Computed values

tetragonal FePt(100)/hexagonal YGa2(11-20) stack | r2SCAN+rVV10 | work of separation: 3.90 J/m² | shortest distance across: 2.41 Å | contact potential: 0.48 eV
InICl2 in #2 | r2SCAN+rVV10 | volume: 31.6 Å³ per atom
La7Pt3 in #186 | r2SCAN meta-GGA | bulk modulus: 48 GPa
RbBaZrNbO6 in #131 | HSE06 hybrid DFT | calculated band gap: 3.74 eV
RbSn2(PO4)3 in R-3, Rb vacancy, site 3a at 0 0 0, in the growth that favours it most | r2SCAN with HSE06 band edges (remark: further charges may be stable) | formation energy with Fermi level in mid gap: 0.29 eV
In8Sn3 in #12 | HSE06 hybrid DFT (remark: doubtful: it includes the strain energy of another functional's geometry) | formation energy: 0.04 eV per atom
Sr2Pt3AuZn4 in #115 | r2SCAN meta-GGA | unscreened plasma energy of free electrons: 4.45 eV | least unscreened plasma energy over polarisations: 3.11 eV | lowest plasmon: 10.61 eV | plasmonic quality −ε1/ε2 at 633 nm: 0.64 | sunlight absorbed by an opaque piece: 34 % | daylight through a 10 nm film: 32 %
La2Ag3Zn4In in #115 | r2SCAN meta-GGA | resistivity times mean free path along worst axis: 28.0 ×10⁻¹⁶ Ω m²